We ran ensemble Monte Carlo (on r2SCAN's valleys corrected by HSE06) on Ag2GeSeS2 (space group Cc) (bands: hse06, direction: fastest, kelvin: 300, field: 100, length: 50) and found that its electron ⟨v⟩ over the first 50 nm travelled at F = 100 kV/cm is 2.76 10⁷ cm/s and its longitudinal electron mobility (∥ E, Monte Carlo) is 930 cm² V⁻¹ s⁻¹.